* orthorhombic LaYO3 [Pnma]: DFT (r2SCAN) unit-cell volume (20 atoms) 305.6 Å³
* Co<sub>2</sub>AlGe (cobalt aluminum germanide) [P4/mmm, #123]: DFT (PBEsol) cell volume V 45.76 Å³, number of atoms in the cell 4
* perovskite Fe<sub>4</sub>Cu<sub>3</sub>BiO<sub>12</sub>: r²SCAN+U unit cell volume 406.4 Å³, number of formula units Z 2
* LiTaO<sub>2</sub> (lithium tantalum oxide) [P6<sub>3</sub>/mmc, #194]: hybrid DFT (HSE06) conventional cell volume (Z = 2) 75.55 Å³, volume per atom 9.443 Å³
* RbLiWO<sub>4</sub> (rubidium lithium tungsten oxide) [I-4, #82]: hybrid DFT (HSE06) unit cell volume (14 atoms) 269.4 Å³, volume per atom 19.24 Å³
* LiNaSi<sub>2</sub>C<sub>4</sub> [P3m1, #156]: DFT (r2SCAN) unit cell volume 132.5 Å³, number of atoms in the cell 8
* CrP<sub>2</sub>N<sub>4</sub> [P2/c, #13]: r²SCAN+rVV10 conventional cell volume (Z = 6) 625.0 Å³
* Sr<sub>2</sub>ZrPbO<sub>6</sub> (strontium zirconium lead oxide) [P4mm, #99]: SevenNet-0 (machine-learned potential) cell volume (10 atoms) 154.4 Å³
* Mn5Br6Cl6 [P1]: r²SCAN+rVV10 cell volume V (17 atoms) 426.0 Å³, volume per atom 25.06 Å³
* Co-Cu-Al compound CoCuAl<sub>2</sub> [P4/mmm, #123]: DFT (r2SCAN) conventional cell volume 48.56 Å³, number of atoms in the cell 4
* Rh<sub>2</sub>Al<sub>2</sub>Si (rhodium aluminum silicide) [P-3m1, #164]: DFT (r2SCAN) unit cell volume 73.87 Å³, number of atoms in the cell 5
* D022 niobium trialuminide: PET-MAD-S 1.6 (machine-learned potential) unit-cell volume 126.1 Å³, number of formula units Z 2
* AgCuRbFrTe<sub>2</sub> [C2/m, #12]: r²SCAN+rVV10 unit cell volume 814.2 Å³, number of formula units Z 4
* TiMnCoSn [F-43m]: PET-OMat-S (machine-learned potential) volume of the unit cell 224.0 Å³, number of atoms in the cell 16
* tungsten(IV) selenide (WSe<sub>2</sub>) [R-3m, #166]: r²SCAN+D3(BJ) cell volume (hexagonal axes) 366.0 Å³, number of atoms in the cell 18
* Cs2Ge2O3 [R-3m]: DFT (LDA) cell volume V (hexagonal axes) 459.0 Å³, number of formula units Z 3, volume per atom 21.86 Å³
* Al<sub>2</sub>Cu<sub>2</sub>NiRhNb<sub>2</sub> [P-4m2, #115]: PET-OMat-S (machine-learned potential) unit cell volume 114.5 Å³, number of atoms in the cell 8
* Li<sub>8</sub>CeS<sub>6</sub> (lithium cerium sulfide) [R-3, #148]: DFT (r2SCAN) conventional cell volume (hexagonal axes) 784.8 Å³, number of atoms in the cell 45
* PtHfSe<sub>2</sub>Te<sub>2</sub> [C2/m, #12]: rVV10 unit cell volume 314.2 Å³, number of atoms in the cell 12
* RbNp(SO4)2 [P21/c]: DFT (r2SCAN) unit cell volume 692.6 Å³, number of formula units Z 4
* ordered Nb<sub>0.5</sub>Ta<sub>0.5</sub>Si [Pmmm, #47]: DFT (LDA) cell volume V (4 atoms) 60.79 Å³, volume per atom 15.20 Å³
* Ti<sub>4</sub>As<sub>3</sub> (titanium arsenide) [I-43d, #220]: r²SCAN+rVV10 conventional cell volume (28 atoms) 446.0 Å³
* Sr<sub>2</sub>CuAg<sub>3</sub>Te<sub>4</sub> (strontium copper silver telluride) [C222, #21]: DFT (PBEsol) cell volume V (Z = 2) 514.8 Å³, volume per atom 25.74 Å³
* Mg-Pd-Ag compound MgPd<sub>2</sub>Ag<sub>6</sub> [C2/m, #12]: PET-MAD-S 1.6 (machine-learned potential) cell volume (Z = 2) 302.1 Å³